Task: estimate the r²SCAN result for Sr2YBiCu2O7 in Ima2.
Answer: effective electron mass in the b direction 0.70 m₀, m$_e$* along c 0.71 m₀ and electron effective mass along [100] 7.0 m₀